Q: What does spin-polarised G₀W₀@r2SCAN (with r2SCAN+U's spin-orbit coupling added) give for MgNi$_4$O$_8$ [No. 166] (start: r²SCAN)?
A: The CBM spin splitting (G0W0+SOC, r²SCAN starting point) is 0.00 eV and the E(lowest empty d) − E$_{CBM}$ (G₀W₀/r²SCAN + SOC) is 0.00 eV.